## Zn3O(SO4)2 (zinc oxysulphate) (space group P21/m), Zn vacancy defect (Vac_Zn), Wyckoff site 2e at 0.37, 0.25, 0.26, growth conditions giving the lowest defect formation energy
r²SCAN with HSE06 band edges results
remark: further charges may be stable
formation energy with Fermi level at valence band top (charge +2): 4.14 eV
formation energy with Fermi level at valence band top (charge -1): 4.62 eV
formation energy with Fermi level at valence band top (charge -2): 6.96 eV

## rhombohedral germanium(II) telluride, C replacing Te (C_Te), defect formation energy minimized over growth conditions
r²SCAN+rVV10 with HSE06 band edges results
remark: further charges may be stable
formation energy with Fermi level at valence band top (charge 0): 3.65 eV
formation energy with Fermi level at valence band top (charge -1): 3.65 eV
formation energy with Fermi level at valence band top (charge -2): 3.66 eV

## ordered Cd0.75Zn0.25Te (space group I-42m), Li replacing Zn (Li_Zn), defect formation energy minimized over growth conditions
r²SCAN+rVV10 with HSE06 band edges results
formation energy with Fermi level at valence band top (charge +1): 1.25 eV
formation energy with Fermi level at valence band top (charge 0): 0.91 eV
formation energy with Fermi level at valence band top (charge -1): 0.97 eV

## B20 RuGe (space group P213), P on Ge's site, in the growth that favours it most
r²SCAN with HSE06 band edges results
remark: further charges may be stable
formation energy with Fermi level at valence band top (charge +1): 0.18 eV

## CaZnOS (space group P63mc), O on S's site, in the growth that favours it most
r²SCAN with HSE06 band edges results
formation energy with Fermi level at valence band top (charge -1): 4.61 eV
formation energy with Fermi level at valence band top (charge -2): 7.90 eV

## stannite Ag2CdGeSe4 (space group I-42m), Ag on Cd's site, in the growth that favours it most
r²SCAN+rVV10 with HSE06 band edges results
formation energy with Fermi level at valence band top (charge 0): 0.60 eV
formation energy with Fermi level at valence band top (charge -1): 0.65 eV

## wolframite InTaO4 (space group P2/c), interstitial Ta, in the growth that favours it most
r²SCAN with HSE06 band edges results
remark: further charges may be stable
formation energy with Fermi level at valence band top (charge -1): 12.17 eV

## ordered GaSe0.75S0.25 (space group P63mc), Se vacancy defect (Vac_Se), 2a position (0, 0, 0.36), optimal growth conditions for forming this defect
r²SCAN+rVV10 with HSE06 band edges results
formation energy with Fermi level at valence band top (charge 0): 1.52 eV
formation energy with Fermi level at valence band top (charge -1): 2.77 eV
formation energy with Fermi level at valence band top (charge -2): 4.24 eV

## bulk Janus 3R-molybdenum sulfoselenide, Se-on-Mo antisite (Se_Mo), defect formation energy minimized over growth conditions
r²SCAN+rVV10 with HSE06 band edges results
formation energy with Fermi level at valence band top (charge +1): 3.53 eV
formation energy with Fermi level at valence band top (charge 0): 3.44 eV
formation energy with Fermi level at valence band top (charge -1): 4.03 eV
formation energy with Fermi level at valence band top (charge -2): 5.13 eV
formation energy with Fermi level at valence band top (charge -3): 6.84 eV

## Sr3GeO5 (space group P4/ncc), La on Sr's site, site 4c at 0.25 0.25 -0.01, in the growth that favours it most
r²SCAN with HSE06 band edges results
formation energy with Fermi level at valence band top (charge +1): -2.53 eV
formation energy with Fermi level at valence band top (charge -1): 5.51 eV

## ordered PbZr0.5Ti0.5O3 (space group P4mm), Sm substitutional on Pb, optimal growth conditions for forming the defect
r²SCAN with HSE06 band edges results
remark: further charges may be stable
formation energy with Fermi level at valence band top (charge +1): -1.69 eV

## MgMoN2 (space group P63/mmc), O on N's site, in the growth that favours it most
r²SCAN with HSE06 band edges results
remark: further charges may be stable
formation energy with Fermi level at valence band top (charge -1): 3.19 eV

## BiTeI (space group P21/m), Pb on Bi's site, in equilibrium with the phases into which the crystal would decompose
r²SCAN+rVV10 with HSE06 band edges results
remark: further charges may be stable
formation energy with Fermi level at valence band top (charge -1): 1.39 eV

## LiNbCl6 (lithium hexachloroniobate) (space group R-3), Dy replacing Li (Dy_Li), defect formation energy minimized over growth conditions
r²SCAN+rVV10 with HSE06 band edges results
remark: further charges may be stable; The perfect crystal gains by a distortion that a defect or a carrier set off in another calculation, so it is probably unstable at 0 K, and these numbers are for the undistorted form
formation energy with Fermi level at valence band top (charge +2): -4.66 eV
formation energy with Fermi level at valence band top (charge +1): -2.20 eV

## Sb2Te3 (space group C2/m), O on Te's site, site 4i at 0.36 0 0.5, in the growth that favours it most
r²SCAN+rVV10 with HSE06 band edges results
remark: further charges may be stable
formation energy with Fermi level at valence band top (charge +2): 0.88 eV
formation energy with Fermi level at valence band top (charge 0): 0.71 eV
formation energy with Fermi level at valence band top (charge -2): 1.71 eV

## orthorhombic diruthenium trisilicide, Sb replacing Si (Sb_Si), Wyckoff position 8d at (0.13, 0.4, 0.4), chemical potential limit that minimizes the defect formation energy
r²SCAN with HSE06 band edges results
remark: further charges may be stable
formation energy with Fermi level at valence band top (charge +1): 0.55 eV
formation energy with Fermi level at valence band top (charge 0): 1.64 eV

## zircon-type scandium orthoarsenate, Mg replacing Sc (Mg_Sc), defect formation energy minimized over growth conditions
r²SCAN with HSE06 band edges results
formation energy with Fermi level at valence band top (charge 0): 2.43 eV
formation energy with Fermi level at valence band top (charge -1): 3.53 eV

## Li2GeO3 (lithium metagermanate) (space group Cmc21), Li self-interstitial (Li_i), defect formation energy minimized over growth conditions
r²SCAN with HSE06 band edges results
remark: further charges may be stable
formation energy with Fermi level at valence band top (charge +1): -2.74 eV

## Pb3ZrTi2O9 (space group Pmm2), Bi replacing Pb (Bi_Pb), 1a position (0, 0, 0), optimal growth conditions for forming this defect
r²SCAN with HSE06 band edges results
remark: further charges may be stable
formation energy with Fermi level at valence band top (charge +1): -1.84 eV

## Mg2C3 (dimagnesium tricarbide) (space group C2/m), C vacancy defect (Vac_C), 2a position (0, 0, 0), optimal growth conditions for forming this defect
r²SCAN with HSE06 band edges results
remark: further charges may be stable
formation energy with Fermi level at valence band top (charge +2): -0.50 eV
formation energy with Fermi level at valence band top (charge +1): 0.94 eV
formation energy with Fermi level at valence band top (charge 0): 2.49 eV
formation energy with Fermi level at valence band top (charge -1): 4.32 eV
formation energy with Fermi level at valence band top (charge -2): 6.23 eV

## Ca2Sb2S5 (space group P21/c), Pr replacing Ca (Pr_Ca), Wyckoff site 4e at 0.33, 0.23, 0.17, growth conditions giving the lowest defect formation energy
r²SCAN+rVV10 with HSE06 band edges results
remark: further charges may be stable
formation energy with Fermi level at valence band top (charge +1): -0.82 eV
formation energy with Fermi level at valence band top (charge 0): 1.01 eV
formation energy with Fermi level at valence band top (charge -1): 3.25 eV

## BiGaTeO6 (space group P312), Sn replacing Bi (Sn_Bi), defect formation energy minimized over growth conditions
r²SCAN with HSE06 band edges results
remark: further charges may be stable
formation energy with Fermi level at valence band top (charge 0): 2.24 eV
formation energy with Fermi level at valence band top (charge -1): 4.21 eV

## cubic dicalcium germanide, La replacing Ca (La_Ca), defect formation energy minimized over growth conditions
r²SCAN with HSE06 band edges results
formation energy with Fermi level at valence band top (charge +1): -0.78 eV
formation energy with Fermi level at valence band top (charge 0): 0.22 eV

## ordered GeSe0.875S0.125 (space group P-1), N replacing Se (N_Se), most favourable growth environment for this defect, position 2i, (x, y, z) = (0.39, 0.41, 0.65)
r²SCAN+rVV10 with HSE06 band edges results
remark: further charges may be stable
formation energy with Fermi level at valence band top (charge +1): 2.51 eV
formation energy with Fermi level at valence band top (charge 0): 2.33 eV
formation energy with Fermi level at valence band top (charge -1): 2.48 eV

## ZnSnAsP (space group I212121), Sb replacing Sn (Sb_Sn), defect formation energy minimized over growth conditions
r²SCAN with HSE06 band edges results
formation energy with Fermi level at valence band top (charge +1): 0.36 eV
formation energy with Fermi level at valence band top (charge 0): 1.36 eV
formation energy with Fermi level at valence band top (charge -1): 2.72 eV

## gamma-tantalum oxide nitride, Co replacing Ta (Co_Ta), most favourable growth environment for this defect, position 4i, (x, y, z) = (0.19, 0, 0.8)
r²SCAN with HSE06 band edges results
formation energy with Fermi level at valence band top (charge -4): 13.95 eV

## Cu2MoSe4 (space group P-42m), Mo-on-Se antisite (Mo_Se), defect formation energy minimized over growth conditions
r²SCAN+rVV10 with HSE06 band edges results
formation energy with Fermi level at valence band top (charge 0): 5.32 eV
formation energy with Fermi level at valence band top (charge -1): 6.50 eV
formation energy with Fermi level at valence band top (charge -2): 8.33 eV

## LaCuOSe (lanthanum copper oxyselenide) (space group P4/nmm), N replacing O (N_O), defect formation energy minimized over growth conditions
r²SCAN with HSE06 band edges results
formation energy with Fermi level at valence band top (charge 0): 2.94 eV
formation energy with Fermi level at valence band top (charge -1): 2.98 eV

## Mg2InPN4 (space group Pmn21), Al on Mg's site, in equilibrium with the phases into which the crystal would decompose
r²SCAN with HSE06 band edges results
formation energy with Fermi level at valence band top (charge +1): -2.02 eV
formation energy with Fermi level at valence band top (charge 0): 1.15 eV
formation energy with Fermi level at valence band top (charge -1): 5.07 eV

## BaS3 (barium trisulfide) (space group P-421m), N replacing S (N_S), Wyckoff site 4e at 0.18, 0.68, 0.48, growth conditions giving the lowest defect formation energy
r²SCAN+rVV10 with HSE06 band edges results
formation energy with Fermi level at valence band top (charge +1): 2.40 eV
formation energy with Fermi level at valence band top (charge 0): 2.90 eV
formation energy with Fermi level at valence band top (charge -1): 4.63 eV

## Ag2CdO4 (space group I41/a), Ag vacancy defect (Vac_Ag), in equilibrium with the host's decomposition products
r²SCAN with HSE06 band edges results
formation energy with Fermi level at valence band top (charge -3): 9.75 eV

## Sr4Bi2O9 (space group P21/c), F on O's site, site 4e at 0.09 0.21 0.55, in equilibrium with the phases into which the crystal would decompose
r²SCAN with HSE06 band edges results
formation energy with Fermi level at valence band top (charge +1): -1.38 eV